Computed values

CrFeGe2 (space group P21) by DFT (r2SCAN) → states at the Fermi level per eV per atom of its element (Cr 3d) 0.37, states at the Fermi level per eV per atom of its element (Fe 3d) 0.55, states at the Fermi level per eV per atom of its element (Ge 4s) 0.008, states at the Fermi level per eV per atom of its element (Ge 4p) 0.064
CaPtZn (space group Cmcm, no. 63) by DFT (r2SCAN) → states at the Fermi level per eV per atom of its element (Ca 3d) 0.36, states at the Fermi level per eV per atom of its element (Pt 5d) 0.16, states at the Fermi level per eV per atom of its element (Zn 3d) 0.011
VFe4Ni15 (space group P4/mmm) by DFT (r2SCAN) → states at the Fermi level per eV per atom of its element (V 3d) 0.72, states at the Fermi level per eV per atom of its element (Fe 3d) 0.30, states at the Fermi level per eV per atom of its element (Ni 3d) 0.58
Mg₃NiPd₁₂ (space group P4/mmm, no. 123) by DFT (r2SCAN) → states at the Fermi level per eV per atom of its element (Ni 3d) 1.61, states at the Fermi level per eV per atom of its element (Pd 4d) 1.02
UCo₃ (space group R3̄m, no. 166) by DFT (r2SCAN) → states at the Fermi level per eV per atom of its element (U 6d) 0.45, states at the Fermi level per eV per atom of its element (U 5f) 1.31, states at the Fermi level per eV per atom of its element (Co 3d) 0.71
MnFeGa (space group I4mm) by DFT (r2SCAN) → states at the Fermi level per eV per atom of its element (Mn 3d) 0.62, states at the Fermi level per eV per atom of its element (Fe 3d) 1.70, states at the Fermi level per eV per atom of its element (Ga 4s) 0.045, states at the Fermi level per eV per atom of its element (Ga 4p) 0.20
La6As5S (space group C2/m) by r2SCAN+rVV10 → states at the Fermi level per eV per atom of its element (La 5d) 0.31, states at the Fermi level per eV per atom of its element (La 4f) 0.038, states at the Fermi level per eV per atom of its element (As 4s) 0.001, states at the Fermi level per eV per atom of its element (As 4p) 0.055, states at the Fermi level per eV per atom of its element (S 3p) 0.028
HfNbAs₂Te₂ (space group Imm2, no. 44) by DFT (r2SCAN) → states at the Fermi level per eV per atom of its element (Hf 5d) 0.34, states at the Fermi level per eV per atom of its element (Nb 4d) 0.66, states at the Fermi level per eV per atom of its element (As 4s) 0.031, states at the Fermi level per eV per atom of its element (As 4p) 0.21, states at the Fermi level per eV per atom of its element (Te 5s) 0.013, states at the Fermi level per eV per atom of its element (Te 5p) 0.34
NiPS (space group Pca21) by DFT (r2SCAN) → states at the Fermi level per eV per atom of its element (Ni 3d) 0.48, states at the Fermi level per eV per atom of its element (P 3p) 0.24, states at the Fermi level per eV per atom of its element (S 3p) 0.14
Bi2AuSe2 (space group P21/m) by r2SCAN+rVV10 → states at the Fermi level per eV per atom of its element (Bi 6s) 0.005, states at the Fermi level per eV per atom of its element (Bi 6p) 0.30, states at the Fermi level per eV per atom of its element (Au 5d) 0.085, states at the Fermi level per eV per atom of its element (Se 4p) 0.086
V2ZnAl (space group P4/mmm) by DFT (r2SCAN) → states at the Fermi level per eV per atom of its element (V 3d) 0.50, states at the Fermi level per eV per atom of its element (Zn 3d) 0.007, states at the Fermi level per eV per atom of its element (Al 3p) 0.088
LaAuZn₂ (space group F4̄3m, no. 216) by DFT (r2SCAN) → states at the Fermi level per eV per atom of its element (La 5d) 0.85, states at the Fermi level per eV per atom of its element (La 4f) 0.087, states at the Fermi level per eV per atom of its element (Au 5d) 0.057, states at the Fermi level per eV per atom of its element (Zn 3d) 0.006
Ca₂Rh₄CuAs₃ (space group P4̄m2, no. 115) by DFT (r2SCAN) → states at the Fermi level per eV per atom of its element (Ca 3d) 0.36, states at the Fermi level per eV per atom of its element (Rh 4d) 0.64, states at the Fermi level per eV per atom of its element (Cu 3d) 0.24, states at the Fermi level per eV per atom of its element (As 4s) 0.042, states at the Fermi level per eV per atom of its element (As 4p) 0.54
AmMoN₃ (space group C2/c, no. 15) by DFT (r2SCAN) → states at the Fermi level per eV per atom of its element (Am 6d) 0.056, states at the Fermi level per eV per atom of its element (Am 5f) 1.41, states at the Fermi level per eV per atom of its element (Mo 4d) 0.14, states at the Fermi level per eV per atom of its element (N 2p) 0.10
Sr₃Al₂VO₉ (space group P3̄m1, no. 164) by DFT (r2SCAN) → states at the Fermi level per eV per atom of its element (Sr 4d) 0.025, states at the Fermi level per eV per atom of its element (Al 3p) 0.004, states at the Fermi level per eV per atom of its element (V 3d) 0.009, states at the Fermi level per eV per atom of its element (O 2p) 0.35
Y₂Ni₂Zn₃ (space group C2/m, no. 12) by DFT (r2SCAN) → states at the Fermi level per eV per atom of its element (Y 4d) 0.74, states at the Fermi level per eV per atom of its element (Ni 3d) 0.36, states at the Fermi level per eV per atom of its element (Zn 3d) 0.011
SrAg₂Zn₃ (space group P6/mmm, no. 191) by DFT (r2SCAN) → states at the Fermi level per eV per atom of its element (Sr 4d) 0.90, states at the Fermi level per eV per atom of its element (Ag 4d) 0.045, states at the Fermi level per eV per atom of its element (Zn 3d) 0.006
NbCo6Ga5 (space group Cmmm) by DFT (r2SCAN) → states at the Fermi level per eV per atom of its element (Nb 4d) 0.44, states at the Fermi level per eV per atom of its element (Co 3d) 0.41, states at the Fermi level per eV per atom of its element (Ga 4s) 0.021, states at the Fermi level per eV per atom of its element (Ga 4p) 0.13
Y₅MgAg₄ (space group P4/mmm, no. 123) by DFT (r2SCAN) → states at the Fermi level per eV per atom of its element (Y 4d) 0.96, states at the Fermi level per eV per atom of its element (Ag 4d) 0.060
LaGa₂Al (space group Cmcm, no. 63) by DFT (r2SCAN) → states at the Fermi level per eV per atom of its element (La 5d) 0.41, states at the Fermi level per eV per atom of its element (La 4f) 0.068, states at the Fermi level per eV per atom of its element (Ga 4s) 0.017, states at the Fermi level per eV per atom of its element (Ga 4p) 0.20, states at the Fermi level per eV per atom of its element (Al 3p) 0.19
TaNbPd₂B₂ (space group Amm2, no. 38) by DFT (r2SCAN) → states at the Fermi level per eV per atom of its element (Ta 5d) 0.68, states at the Fermi level per eV per atom of its element (Nb 4d) 0.83, states at the Fermi level per eV per atom of its element (Pd 4d) 0.26, states at the Fermi level per eV per atom of its element (B 2p) 0.074
Ag₆AlSn (space group P4/mmm, no. 123) by DFT (r2SCAN) → states at the Fermi level per eV per atom of its element (Ag 4d) 0.051, states at the Fermi level per eV per atom of its element (Al 3p) 0.49, states at the Fermi level per eV per atom of its element (Sn 5s) 0.075, states at the Fermi level per eV per atom of its element (Sn 5p) 0.64
BaCuInSn2 (space group Imm2) by DFT (r2SCAN) → states at the Fermi level per eV per atom of its element (Ba 5d) 0.23, states at the Fermi level per eV per atom of its element (Cu 3d) 0.062, states at the Fermi level per eV per atom of its element (In 5s) 0.053, states at the Fermi level per eV per atom of its element (In 5p) 0.29, states at the Fermi level per eV per atom of its element (Sn 5s) 0.046, states at the Fermi level per eV per atom of its element (Sn 5p) 0.30
ZrNiGa₅ (space group P4/mmm, no. 123) by DFT (r2SCAN) → states at the Fermi level per eV per atom of its element (Zr 4d) 0.53, states at the Fermi level per eV per atom of its element (Ni 3d) 0.36, states at the Fermi level per eV per atom of its element (Ga 4s) 0.079, states at the Fermi level per eV per atom of its element (Ga 4p) 0.20